Computed values

According to r²SCAN, interstitial W diffusion in tetragonal SnO (q=+2, unpaired electrons: 2) (remark: The search reached its limit of time before it had tried every likely hop, so a lower path is likelier than usual; r2SCAN's barrier changed by +0.36 eV from the smaller supercell to the larger, so it may not be converged in the cell's size; If the spin changes on the way, to 0 unpaired electrons, the barrier in r2SCAN could be as low as 2.15 eV; If the spin changes on the way, to 0 unpaired electrons, the barrier in HSE06 could be as low as 2.08 eV) has an E_mig within the (0 0 1) plane of 2.47 eV and a three-dimensional diffusion barrier (upper limit) of 2.56 eV.
According to RPA+ on r2SCAN's orbitals, interstitial Mn diffusion in zinc-blende BAs (q=0, unpaired electrons: 3) (remark: this method missed its lab check) has an activation energy for 3D migration of 1.82 eV.
At the HSE06 level, interstitial Cu diffusion in garnet Y3Al5O12 (q=+1) (remark: this method missed its lab check) shows an activation energy for 3D migration of 0.40 eV.
At the RPA+ on r2SCAN's orbitals level, Pt migration by the interstitial mechanism in GaN (wurtzite, charge 0) (remark: this method missed its lab check) shows an E_mig (within the (0 0 1) plane) of 1.14 eV.
At the r²SCAN level, interstitial Pt diffusion in diamond-cubic Si (q=0) shows an activation energy for 3D migration of 0.27 eV.
At the HSE06 level, interstitial Zn diffusion in α-quartz SiO2 (q=0) (remark: this method missed its lab check) shows an Em along [0 0 1] of 0.08 eV.
At the r²SCAN level, the Na–vacancy pair moving on the Zn sublattice in wurtzite ZnO (q=-3) (remark: The guest and the vacancy have formal charges of one sign, so they may repel, and be kept together only by the definition) shows an E_mig within the (0 0 1) plane of 1.18 eV, a maximum saddle-point energy of jumps in which the solute moves of 0.55 eV and a three-dimensional diffusion barrier (upper limit) of 1.22 eV.
At the RPA+ on HSE06's orbitals level, the F–vacancy pair moving on the O sublattice in hexagonal La2O3 (q=+3) (remark: The guest and the vacancy have formal charges of one sign, so they may repel, and be kept together only by the definition; this method missed its lab check) shows an E_mig (within the (0 0 1) plane) of 0.71 eV.
According to RPA+ on HSE06's orbitals, the S–vacancy pair moving on the Si sublattice in 4H-SiC (q=+1, unpaired electrons: 1) (remark: The program warned of lost_moment; this method missed its lab check) has an E_mig (within the (0 0 1) plane) of 6.19 eV.
According to r²SCAN, interstitial La diffusion in bixbyite Y2O3 (q=+3) has a migration barrier for 3D diffusion of 1.96 eV.
According to r2SCAN on a learned potential's paths, vacancy-mediated Pd self-diffusion in Pd (Fm-3m, No. 225) (path: the easiest) has a barrier height for migration of 1.04 eV.
According to r2SCAN+U on a learned potential's paths, interstitial O diffusion in GdFeO3-type LaTiO3 (ion charge: -2, path: the easiest) has a barrier height for migration of 0.24 eV.